According to DFT-r2SCAN, V$_{2}$Cu$_{3}$Sb$_{4}$ in P6$_{3}$/mmc, no. 194 has a net spin moment of 0.00 μ_B/atom.
At the r2SCAN+rVV10 level, Mg2PdCuSnSb in R3m shows a ΔH$_{f}$ of -0.42 eV per atom.